Calculated properties

Mn3FeGe2 [No. 72] by r2SCAN -> total magnetic moment 0.00 μB per formula unit
Mn12Si3Ge [Pm-3m] by r2SCAN (remark: doubtful: the cells may be in different spin or electronic states, so their differences needn't come from the stated change; another spin order may be lower) -> magnetic moment 4.0 μB per formula unit
Ca3FeN3 [Cmcm] by SCAN+rVV10 (remark: other calculations of this phase find no net moment) -> magnetic moment 3.00 μB/formula unit
Cs4BSe2I3 [No. 10] by r2SCAN -> total magnetic moment 0.00 μB/formula unit
Rb2KAs7 [R3] by HSEsol -> magnetic moment 0.00 μB per formula unit
CaAg3Si2 [No. 191] by r2SCAN -> net magnetic moment 0.00 μB/formula unit
KCrAs [No. 129] by PBEsol -> magnetic moment per formula unit 0.00 μB
Ba2LaCu2TaO8 [No. 123] by r2SCAN -> total magnetic moment per formula unit 0.00 μB